orthorhombic Ta4BeB3 [Amm2] was studied in r²SCAN, where its bulk modulus equals 275 GPa.

orthorhombic SrCoGa2 [Cmcm] was studied in r²SCAN, where its density equals 5.77 g cm⁻³.